First-principles data

According to TPSS, Ba1 H1 N1 Sr1 (#160) has a unit cell volume (hexagonal axes) of 261.2 Å³ and a number of formula units Z of 3.
At the r2SCAN+U level, Mn2FeCr3O8 (R-3m) shows a unit cell volume (hexagonal axes, 42 atoms) of 455.7 Å³ and a volume per atom of 10.85 Å³.
At the DFT (r2SCAN) level, C1 Ga1 Nb2 (#160) shows a unit cell volume (hexagonal axes) of 173.0 Å³ and a number of atoms in the cell of 12.
According to SevenNet-0 (machine-learned potential), AlNi2In (P63/mmc) has a unit cell volume of 117.0 Å³, a number of atoms in the cell of 8 and a volume per atom of 14.63 Å³.
According to DFT (r2SCAN), Ag3 Al2 O6 Sc1 (#12) has a unit cell volume (24 atoms) of 284.9 Å³ and a volume per atom of 11.87 Å³.
According to DFT-LDA, Ga4 N3 P1 (#215) has a unit cell volume (8 atoms) of 105.1 Å³.
At the rev-vdW-DF2 level, Mo1 Pt1 S6 V1 (#8) shows a unit cell volume of 314.5 Å³ and a number of atoms in the cell of 18.
According to SCAN, cyanospinel K2Zn(CN)4 has a unit cell volume of 1929 Å³ and a number of formula units Z of 8.
At the MACE-MPA-0 (machine-learned potential) level, B2 N1 P1 (#115) (remark: doubtful: it relaxed to a cell whose proportions differ from the given one's by over 8%) shows a unit cell volume of 35.25 Å³ and a number of formula units Z of 1.
According to DFT (r2SCAN), Bi1 In2 La1 O6 (#155) has a unit cell volume (hexagonal axes, Z = 3) of 419.3 Å³.
According to PET-OMat-S (machine-learned potential), Co1 Cr1 Fe1 Sn1 (#216) has a unit cell volume of 224.1 Å³, a number of formula units Z of 4 and a volume per atom of 14.00 Å³.
At the DFT-LDA level, Mg1 O3 Sn2 (#129) shows a unit cell volume of 200.3 Å³ and a number of formula units Z of 2.
According to DFT (PBEsol), hexagonal VB2 has a unit cell volume (3 atoms) of 23.15 Å³ and a volume per atom of 7.718 Å³.
At the DFT (PBEsol) level, B4 Sn1 Zn1 (#47) shows a unit cell volume of 62.51 Å³, a number of formula units Z of 1 and a volume per atom of 10.42 Å³.
According to MACE-MPA-0 (machine-learned potential), Co3 Ge2 Si1 Ti3 (#174) has a unit cell volume (9 atoms) of 121.9 Å³.
At the BEEF-vdW level, C5 N4 (#161) shows a unit cell volume (hexagonal axes) of 880.4 Å³ and a number of atoms in the cell of 54.